Calculated properties

Q: What does r2SCAN meta-GGA give for HoNiGe (space group Pnma, #62) (remark: 4f moments left out)?
A: The magnetic moment per formula unit is 0.00 μB.

Q: What does N12 give for SrVAlS4 (space group P4/nbm, #125) (remark: another spin order may be lower)?
A: The magnetic moment per formula unit is 2.00 μB.

Q: What does r2SCAN meta-GGA give for CaAlZr6N8 (space group P3m1, #156)?
A: The magnetic moment per formula unit is 0.00 μB.

Q: What does r2SCAN meta-GGA give for FePd5Au2 (space group I4/mmm, #139)?
A: The magnetic moment per formula unit is 4.6 μB.

Q: What does r2SCAN0 give for DyTiSbO6 (space group P312, #149) (remark: 4f moments left out)?
A: The magnetic moment per formula unit is 0.00 μB.

Q: What does r2SCAN meta-GGA give for La2ScSi2 (space group P4/mbm, #127) (remark: the magnetic order is undecided)?
A: The magnetic moment per formula unit is 0.4 μB.

Q: What does r2SCAN meta-GGA give for Cr3Co4 (space group I4/mmm, #139) (remark: another spin order may be lower)?
A: The magnetic moment per formula unit is 10.09 μB.

Task: estimate the r2SCAN+U result for Ba2YPuO6 (space group I4/m).
Answer: magnetic moment per formula unit 0.00 μB